Task: estimate the r2SCAN meta-GGA result for Ca$_4$ScZn$_5$ in P4/mmm, #123.
Answer: density of states at the Fermi level 0.62 per eV per atom

Q: What does r2SCAN meta-GGA give for the (011) surface plane of Rh$_3$Si$_4$ in Pnma, #62 (Si termination above RhSi)?
A: The E$_{surf}$ is 1.52 J m-2.

Q: What does r2SCAN meta-GGA give for MoCr2Si in Ama2?
A: The worst-axis resistivity scaling figure of merit ρ$_0$ × λ is 22.1 ×10⁻¹⁶ Ω m².

Task: estimate the HSE06 hybrid DFT result for the point defect $\mathrm{V_{P}}$ in Sr$_2$ZnP$_2$ in Cmc2$_1$, #36 (site 4a at 0 0.44 0.8) (remark: further charges may be stable).
Answer: charge-state transition level (2+/+) referenced to the VBM 0.57 eV, charge-state transition level (2+/+) under the CBM 0.98 eV, charge-state transition level (+/0) referenced to the VBM 1.23 eV, charge-state transition level (+/0) under the CBM 0.32 eV, charge-state transition level (0/-) referenced to the VBM 1.45 eV and charge-state transition level (0/-) under the CBM 0.09 eV